Simulation summary

formula, functional, remark, result
Fm-3m Ir2P(100) on P4/mmm CoPt(001), r2SCAN+rVV10, -, work of separation 6.18 J m-2; shortest nearest-neighbour distance across the interface 2.56 Å; Φ(Ir2P) − Φ(CoPt) 0.70 eV
P-3m1 CaMg2Sb2(10-11)/Pnma TaVO5(100), r2SCAN+rVV10, -, work of separation 0.61 J m-2; shortest nearest-neighbour distance across the interface 1.97 Å
P63/mmc BN(0001) on P42/nmc HfO2(001), r2SCAN+rVV10, -, work of separation 0.328 J m-2; shortest nearest-neighbour distance across the interface 2.77 Å; interface dipole potential -0.0758 eV
Cr(110) on ZnF2(110) (rutile structure), r2SCAN+rVV10, this method failed a lab check: a work of adhesion's change between two substrates, work of separation 1.21 J m-2; Wad (capped at 2γ_metal) 1.21 J m-2; contact angle θ 128 °
"P42/nmc ZrO2(001)/F-43m ScNiSb(110), coincidence cell 2", r2SCAN+rVV10, -, work of separation 1.76 J m-2; shortest nearest-neighbour distance across the interface 1.96 Å; interface dipole potential 0.0642 eV
P4/mmm TiAlN2(001) [rock salt (100)]/F-43m ZnSe(110), r2SCAN+rVV10, this method failed a lab check: work of separation, work of separation 0.92 J m-2
P63/mmc Ti2GaC(0001)/P4/nmm BiOI(001), r2SCAN+rVV10, this method failed a lab check: work of separation, work of separation 1.17 J m-2
P63mc GaN(10-10)/Pmn21 Cu3PSe4(110), r2SCAN+rVV10, -, work of separation 0.886 J m-2; shortest nearest-neighbour distance across the interface 1.90 Å; interface dipole potential -0.0930 eV
Pnnm RuSb2(010)/I-42d AgAlSe2(101), r2SCAN+rVV10, -, work of separation 0.648 J m-2; shortest nearest-neighbour distance across the interface 2.59 Å; interface dipole potential -0.0939 eV
Mg(0001) on a TaN-terminated Ta2N(−12−11) substrate, r2SCAN+rVV10, -, work of separation 2.49 J m-2; Wad (capped at 2γ_metal) 1.33 J m-2; contact angle θ 0 °; metal–substrate distance 2.21 Å
Fm-3m Rh2P(110) on Pm-3m YMg(110), r2SCAN+rVV10, -, work of separation 3.74 J m-2; shortest nearest-neighbour distance across the interface 2.77 Å; Φ(Rh2P) − Φ(YMg) 1.13 eV
Cmc21 HfGeTe4(010)/Fm-3m MgSe(100), r2SCAN+rVV10, -, work of separation 0.270 J m-2; shortest nearest-neighbour distance across the interface 3.01 Å; interface dipole potential -0.211 eV
"Fm-3m NaCl(100)/Fd-3m Ge(100), coincidence cell 3", r2SCAN+rVV10, -, work of separation 0.280 J m-2; shortest nearest-neighbour distance across the interface 2.56 Å; interface dipole potential -0.923 eV
P6/mmm La10Si8O3(10-10)/P-3m1 Ta2C(01-11), r2SCAN+rVV10, -, work of separation 2.49 J m-2; shortest nearest-neighbour distance across the interface 2.21 Å; Φ(La10Si8O3) − Φ(Ta2C) -1.56 eV
Pm-3m ZrRu(100)/P4/nmm SnO(001), r2SCAN+rVV10, this method failed a lab check: work of separation, work of separation 1.80 J m-2
"P63/mmc Ti3Al(10-10)/I4/mmm MoSi2(001), coincidence cell 2", r2SCAN+rVV10, -, work of separation 4.21 J m-2; shortest nearest-neighbour distance across the interface 2.34 Å; Φ(Ti3Al) − Φ(MoSi2) -1.11 eV
P4/nmm Ta2Se(001)/I222 Ag2BaSnS4(001), r2SCAN+rVV10, this method failed a lab check: work of separation, work of separation 0.31 J m-2
Fm-3m TiN(100)/I4/mmm Ca4Bi2O(001), r2SCAN+rVV10, this method failed a lab check: work of separation, work of separation 0.712 J m-2
Fm-3m NbN(100) on P41212 TeO2(101), r2SCAN+rVV10, this method failed a lab check: work of separation, work of separation 1.47 J m-2
CuZn(110) on SrMoO4(001) (scheelite structure), r2SCAN+rVV10, this method failed a lab check: a work of adhesion's change between two substrates, work of separation 0.53 J m-2; Wad (capped at 2γ_metal) 0.53 J m-2; contact angle θ 132 °
C2/c BiO2(100)/I-42d CuBSe2(101), r2SCAN+rVV10, -, work of separation 1.09 J m-2; shortest nearest-neighbour distance across the interface 1.84 Å; interface dipole potential 0.03 eV
bilayer CaMgP2Se6, r2SCAN+rVV10, this method failed a lab check: work of separation, work of separation 0.222 J m-2
Ni(001) on a Hf-terminated SrHfO3(101) substrate, r2SCAN+rVV10, this method failed a lab check: a work of adhesion's change between two substrates, work of separation 2.12 J m-2; Wad (capped at 2γ_metal) 2.12 J m-2; contact angle θ 106 °
Pm-3m FeNi3(111) on R-3c Al2O3(0001), r2SCAN+rVV10, this method failed a lab check: work of separation, work of separation 1.54 J m-2